NaMg2InSe4 (space group Aem2) by GGA-PBEsol => cell volume V 897.7 Å³, number of formula units Z 4, volume per atom 28.05 Å³
CrSiTe3 (space group R-3) by r²SCAN+rVV10 => volume of the conventional unit cell (hexagonal axes, Z = 6) 837.3 Å³
lead hafnate (PbHfO3) (space group P21/c) by r²SCAN => cell volume V 303.8 Å³, number of atoms in the cell 20
BaSr2In6 (space group P6/mmm) by r²SCAN => cell volume 303.2 Å³, number of atoms in the cell 9
Pr2Mn3Cu9Sb7 (space group P-6) by r²SCAN => cell volume 399.4 Å³, number of formula units Z 1
triiron boride (Fe3B) (space group Cmcm) by GGA-PBEsol => volume of the unit cell 148.6 Å³, number of formula units Z 4
tetragonal MnFeAs (space group P4/nmm) by r²SCAN => cell volume V (Z = 2) 87.78 Å³
Ta4Ni7Ir (space group C2/m) by GGA-PBEsol => unit cell volume (24 atoms) 312.3 Å³, volume per atom 13.01 Å³